According to r²SCAN, recoil-free γ-ray resonance absorption by antimony-121 in SrRu4Sb12 in Im-3, No. 204 has a δIS (Sb, rel. to InSb) of -0.33 mm/s, an electric quadrupole interaction parameter eQV_zz for antimony of 7.97 mm/s, an electric field gradient Vzz at Sb of -18.2 ×10²¹ V/m² and an electric field gradient asymmetry η at the antimony nucleus of 0.51.

According to r²SCAN+rVV10, the 121Sb Mössbauer spectrum of NaMgSbCl6 in P-31c has a δIS (Sb, rel. to InSb) of -10.94 mm/s, an electric quadrupole interaction parameter eQV_zz for antimony of -0.54 mm/s, an electric field gradient Vzz at Sb of 1.23 ×10²¹ V/m² and an electric field gradient asymmetry η at the antimony nucleus of 0.00.

At the r²SCAN level, recoil-free γ-ray resonance absorption by antimony-121 in Ba4CaSb3O12 in Im-3m, No. 229 shows a δIS (Sb, rel. to InSb) of 3.73 mm/s, an electric quadrupole interaction parameter eQV_zz for antimony of 10.88 mm/s, an electric field gradient Vzz at Sb of -24.8 ×10²¹ V/m² and an electric field gradient asymmetry η at the antimony nucleus of 0.00.

At the r²SCAN level, recoil-free γ-ray resonance absorption by antimony-121 in Hf2RuPdSb2 in I-42d, No. 122 shows a δIS (Sb, rel. to InSb) of 2.62 mm/s, an electric quadrupole interaction parameter eQV_zz for antimony of 2.71 mm/s, an electric field gradient Vzz at Sb of -6.19 ×10²¹ V/m² and an electric field gradient asymmetry η at the antimony nucleus of 0.83.

At the r²SCAN+rVV10 level, recoil-free γ-ray resonance absorption by antimony-121 in BaPd2Sb in Pmmn, No. 59 shows a δIS (Sb, rel. to InSb) of 2.02 mm/s, an electric quadrupole interaction parameter eQV_zz for antimony of 4.54 mm/s, an electric field gradient Vzz at Sb of -10.3 ×10²¹ V/m² and an electric field gradient asymmetry η at the antimony nucleus of 0.27.

According to r²SCAN, recoil-free γ-ray resonance absorption by antimony-121 in Pd8AgSb2 in Immm, No. 71 has a δIS (Sb, rel. to InSb) of 1.82 mm/s, an electric quadrupole interaction parameter eQV_zz for antimony of -0.95 mm/s, an electric field gradient Vzz at Sb of 2.17 ×10²¹ V/m² and an electric field gradient asymmetry η at the antimony nucleus of 0.79.

At the r²SCAN level, the 121Sb Mössbauer spectrum of Au3Sn3Sb in P21/m shows a δIS (Sb, rel. to InSb) of -2.42 mm/s, an electric quadrupole interaction parameter eQV_zz for antimony of -5.79 mm/s, an electric field gradient Vzz at Sb of 13.2 ×10²¹ V/m² and an electric field gradient asymmetry η at the antimony nucleus of 0.59.

At the r²SCAN level, recoil-free γ-ray resonance absorption by antimony-121 in double perovskite Ba2EuSbO6 shows a δIS (Sb, rel. to InSb) of 8.24 mm/s, an electric quadrupole interaction parameter eQV_zz for antimony of 0.03 mm/s, an electric field gradient Vzz at Sb of -0.077 ×10²¹ V/m² and an electric field gradient asymmetry η at the antimony nucleus of 0.00.

At the r²SCAN level, recoil-free γ-ray resonance absorption by antimony-121 in SrCo2SbN in Cmcm, No. 63 shows a δIS (Sb, rel. to InSb) of 1.98 mm/s, an electric quadrupole interaction parameter eQV_zz for antimony of 1.60 mm/s, an electric field gradient Vzz at Sb of -3.65 ×10²¹ V/m² and an electric field gradient asymmetry η at the antimony nucleus of 0.21.

According to r²SCAN+rVV10, recoil-free γ-ray resonance absorption by antimony-121 in Ba3Mg2Bi2Sb2 in C2/m, No. 12 has a δIS (Sb, rel. to InSb) of 0.56 mm/s, an electric quadrupole interaction parameter eQV_zz for antimony of -18.30 mm/s, an electric field gradient Vzz at Sb of 41.7 ×10²¹ V/m² and an electric field gradient asymmetry η at the antimony nucleus of 0.27.